tetragonal Ba2AgO4 [I4/mmm]
functional: r2SCAN
energy above the convex hull: 45 meV atom⁻¹
energy of cohesion: 4.39 eV/atom
total density of states (TDOS) at E_F: 0.09 per eV per atom
γ_band: 1.54 mJ/(mol K²)
density: 6.56 g/cm^3

BaW2P2 [I4/mmm]
functional: r2SCAN
energy above the convex hull: 79 meV atom⁻¹
energy of cohesion: 5.55 eV/atom
total density of states (TDOS) at E_F: 0.43 per eV per atom
γ_band: 5.00 mJ/(mol K²)
density: 9.00 g/cm^3
E_form (SOC): -0.595 eV/atom

cubic MgTiPtGa [F-43m]
functional: r2SCAN
energy above the convex hull: 106 meV atom⁻¹
energy of cohesion: 4.38 eV/atom
total density of states (TDOS) at E_F: 0.49 per eV per atom
γ_band: 4.60 mJ/(mol K²)
density: 8.79 g/cm^3
E_form (SOC): -0.637 eV/atom

MnZr3Se6 [R-3]
functional: r2SCAN
energy above the convex hull: 0.0 meV atom⁻¹
energy of cohesion: 5.01 eV/atom
total density of states (TDOS) at E_F: 0.35 per eV per atom
γ_band: 8.1 mJ/(mol K²)
density: 5.70 g/cm^3

tetragonal Y2Cu4GaSi3 [P-4m2]
functional: r2SCAN
energy above the convex hull: 21 meV atom⁻¹
energy of cohesion: 4.64 eV/atom
total density of states (TDOS) at E_F: 0.29 per eV per atom
γ_band: 6.7 mJ/(mol K²)
density: 6.16 g/cm^3

Nb2PtSe2S4 [C2/m]
functional: r2SCAN+rVV10
energy above the convex hull: 44 meV atom⁻¹
energy of cohesion: 5.07 eV/atom
total density of states (TDOS) at E_F: 0.16 per eV per atom
γ_band: 3.42 mJ/(mol K²)
density: 5.97 g/cm^3
E_form (SOC): -0.915 eV/atom

tetragonal Sc4Ni5Al [P4/mmm]
functional: r2SCAN
energy above the convex hull: 59 meV atom⁻¹
energy of cohesion: 4.78 eV/atom
total density of states (TDOS) at E_F: 0.58 per eV per atom
γ_band: 13.7 mJ/(mol K²)
density: 5.60 g/cm^3

La4Ga2P [C2/m]
functional: r2SCAN
energy above the convex hull: 71 meV atom⁻¹
energy of cohesion: 4.41 eV/atom
total density of states (TDOS) at E_F: 0.78 per eV per atom
γ_band: 12.81 mJ/(mol K²)
density: 5.71 g/cm^3

Rb2NaZnBi2 [Ibam]
functional: r2SCAN+rVV10
energy above the convex hull: 49 meV atom⁻¹
energy of cohesion: 1.98 eV/atom
total density of states (TDOS) at E_F: 0.56 per eV per atom
γ_band: 7.92 mJ/(mol K²)
density: 5.25 g/cm^3
E_form (SOC): -0.423 eV/atom

rhombohedral YbUO4 [R-3m]
functional: r2SCAN+U
energy above the convex hull: 0.0 meV atom⁻¹
total density of states (TDOS) at E_F: 0.54 per eV per atom
γ_band: 7.68 mJ/(mol K²)
density: 10.44 g/cm^3
Fermi-level DOS including spin-orbit effects: 0.61 per eV per atom

hexagonal Pd6InTe2 [P-62m]
functional: r2SCAN
energy above the convex hull: 94 meV atom⁻¹
energy of cohesion: 3.85 eV/atom
total density of states (TDOS) at E_F: 0.38 per eV per atom
γ_band: 7.92 mJ/(mol K²)
density: 10.35 g/cm^3
E_form (SOC): -0.341 eV/atom

trigonal Hf2Ni4ZnIn [P-3m1]
functional: r2SCAN
energy above the convex hull: 44 meV atom⁻¹
energy of cohesion: 4.80 eV/atom
total density of states (TDOS) at E_F: 0.69 per eV per atom
γ_band: 13.04 mJ/(mol K²)
density: 10.76 g/cm^3
E_form (SOC): -0.405 eV/atom